Simulation summary

Compound, Symmetry, Case, Theory, Remark, Result
Bi2SnTe, I-42d, -, r2SCAN, -, lowest optical phonon frequency at Γ (imaginary shown as negative) -44.42 cm⁻¹
Ba2ZrO4, Pbam, -, r2SCAN, -, number of 5p electrons per barium atom in filled states 5.9; occupied Ba 5p band centre relative to the VBM -10.53 eV; number of 4d electrons per zirconium atom in filled states 1.8; occupied Zr 4d band centre relative to the VBM -2.28 eV; number of 2p electrons per oxygen atom in filled states 5.2; occupied O 2p band centre relative to the VBM -1.37 eV
LaIrCuSi2, "I-4m2, tetragonal", -, r2SCAN, -, unscreened free-electron (Drude) plasma energy 4.38 eV; smallest principal Drude plasma energy ħω_p 3.81 eV; energy of the lowest-lying plasmon 15.61 eV; absorptance averaged over the solar spectrum in the opaque limit 44 %; luminous transmittance T_lum for a 10 nm thin film 36 %; spectral width of the indefinite-permittivity range 0.00 eV
TiTa6Rh, "Amm2, orthorhombic", -, r2SCAN, -, interband contribution to ε_2 at 3 eV 16; interband contribution to ε_2 at 5 eV 13
LaSeCl, Pmmn, -, rVV10, -, formation enthalpy -2.26 eV/atom
Ag2CuGaSe4, "I-4, tetragonal", -, r2SCAN, -, interband contribution to ε_2 at 3 eV 1.6; interband contribution to ε_2 at 5 eV 5.6
Cd3HgSeTe3, "Amm2, orthorhombic", -, LDA, -, V/N 25.7 A^3/atom
Rb3PbCl5, Pnma, -, r2SCAN+rVV10, -, hull distance 0.0 meV per atom; cohesive energy (E_coh) 3.38 eV/atom; volumetric mass density 3.84 g/cm^3; ΔE_f with SOC -1.998 eV/atom
NbRu3, "I4/mmm, tetragonal", -, r2SCAN, -, R(589 nm) 67.38 %; n at 589 nm 3.676; absorption index k at 589 nm 4.818; n at 193 nm 0.977; absorption index k at 193 nm 2.710
Ba3SbBO3, "P6_3/mmc, hexagonal", mobile holes (h⁺), HSE06 + SOC, -, thermopower S with 1e+18 carriers/cm³ at 600 K 692 μV/K; thermopower S with 1e+19 carriers/cm³ at 600 K 494 μV/K; thermopower S with 1e+20 carriers/cm³ at 600 K 295 μV/K; thermopower S with 1e+21 carriers/cm³ at 600 K 94 μV/K
CsPt(PO4)2, R-3, -, r2SCAN, -, number of 2p electrons per oxygen atom in filled states 4.9; occupied O 2p band center relative to the Fermi level -3.20 eV
NaIrIO6, "P312, trigonal", -, r2SCAN, -, magnitude of the Ir spin magnetic moment with spin-orbit coupling 0.40 μB
BaPdAs, "P-6m2, hexagonal", -, r2SCAN+rVV10, -, shear modulus G 27.5 GPa; Young modulus 72.9 GPa; Poisson's ratio (μ) 0.32; volumetric mass density 6.84 g/cm^3; bulk modulus B 66.6 GPa; universal anisotropic index 0.29
C17H8Fe2O5, "P-1, triclinic", -, r2SCAN+rVV10, -, H–C nearest-neighbor distance 1.08 Å; C–O nearest-neighbor distance 1.15 Å; shortest C–C distance 1.37 Å; Fe–C nearest-neighbor distance 1.72 Å
RhCuAs, F-43m, -, AM05, -, lowest optical phonon frequency at Γ (imaginary shown as negative) 163.4 cm⁻¹
CaMg2Al2N4, "Cm, monoclinic", "neutral vacant magnesium site (3-fold site), 27-atom cell, chemical potentials of the pure elements", TPSS, doubtful: it includes the strain energy of another functional's geometry, energy of formation 5.04 eV